Calculated properties

crystal, space group, functional, remark, result
β-MoB2, -, r²SCAN, -, conventional cell volume (hexagonal axes) 164.1 Å³; number of atoms in the cell 18
InAl2Sb2As, "Imm2, #44", LDA, -, conventional cell volume 334.1 Å³; number of formula units Z 2
SrLaAu4, "Cmmm, #65", PBEsol, -, conventional cell volume (12 atoms) 289.6 Å³
Mn4Ru2Al3Ga3, "I4/mmm, #139", PBEsol, -, conventional cell volume 307.1 Å³; number of formula units Z 2; volume per atom 12.79 Å³
In2B2AsP3, P3m1, LDA, -, conventional cell volume (Z = 1) 138.0 Å³
GaSb3Se4Te2, "R3m, #160", BEEF-vdW, -, "conventional cell volume (hexagonal axes, 30 atoms) 902.4 Å³"
Ru2GeSi, "P2_1, #4", PET-OMat-S (machine-learned potential), -, conventional cell volume 111.6 Å³; number of formula units Z 2; volume per atom 13.96 Å³
TlInSe2, "I-42d, #122", r2SCAN+rVV10, -, conventional cell volume (Z = 4) 487.8 Å³; volume per atom 30.49 Å³
Ac2Po3S2, "Cmcm, #63", r²SCAN, -, conventional cell volume (28 atoms) 913.1 Å³
NaZn2O2, "I4/mmm, #139", r²SCAN, -, conventional cell volume (Z = 2) 155.0 Å³
LiAsF6, "R-3, #148", r²SCAN, doubtful: two programs disagree under PBEsol, "conventional cell volume (hexagonal axes, Z = 3) 269.7 Å³"
Sc6Fe17Ga6As, "Fm-3m, #225", r²SCAN, -, conventional cell volume (Z = 4) 1763 Å³